Calculated properties

When a (10-10)-oriented surface of GdScO3 (gadolinium scandium oxide) in P63/mmc, no. 194 (ScO2-terminated, with Gd2O2 beneath) is calculated with r2SCAN meta-GGA, the Δz of surface Sc (positive away from the slab center) is -0.28 Å and the Δz of surface O (positive away from the slab center) is -0.01 Å.